Simulation summary

Cd3PBrI2 (Pm), -0.75% uniaxial strain along [010]; DSH; calculated VBM–CBM gap: 2.82 eV
EuCoGeN (P4/nmm); DFT (r2SCAN); calculated VBM–CBM gap: 0.00 eV
CsNa2WBr8 (#2); hybrid DFT (HSE06); calculated VBM–CBM gap: 1.17 eV
rock salt gallium phosphide (Fm$\bar{3}$m); MN12-SX; calculated VBM–CBM gap: 0.00 eV; vs measured: GaP (phase not stated): band gap 2.25 eV (300 K, thermal band gap)
Sr2OTe (P4/nmm), at 6 GPa; evGW0@r²SCAN; calculated VBM–CBM gap: 3.12 eV
Rb2NaLiCa4I12 (P21/c); hybrid DFT (HSE06); calculated VBM–CBM gap: 4.91 eV
SrRuTeO$_{6}$ (P$\bar{3}$1c); hybrid DFT (HSE06); calculated VBM–CBM gap: 1.98 eV
KZnP (P$\bar{6}$m2); r²SCAN0+SOC; calculated VBM–CBM gap: 2.40 eV
MgGa2Se3Te (P1); PBEsol+D3(BJ); calculated VBM–CBM gap: 1.62 eV
AlTiV$_{2}$O$_{6}$ (R3); hybrid DFT (HSE06); calculated VBM–CBM gap: 1.37 eV
aluminum arsenide; evGW0@r²SCAN; calculated VBM–CBM gap: 2.26 eV; vs measured: band gap 2.15 eV (zincblende, 298 K)
SmCuPb (P6$_{3}$/mmc); DFT (r2SCAN) (remark: 4f levels left out); calculated VBM–CBM gap: 0.00 eV
AgTlO$_{2}$ (R$\bar{3}$m), +3.6% (11$\bar{2}$0) biaxial strain, out-of-plane dimension fixed; DFT-LDA; calculated VBM–CBM gap: 0.00 eV
Co$_{2}$Ag$_{2}$CuRu (C2/m); hybrid DFT (HSE06); calculated VBM–CBM gap: 0.00 eV
La$_{2}$Cu$_{2}$SnSi (P$\bar{6}$m2); DFT (r2SCAN); calculated VBM–CBM gap: 0.00 eV
CoPt$_{15}$Zn$_{4}$ (P4/mmm); DFT (r2SCAN); calculated VBM–CBM gap: 0.00 eV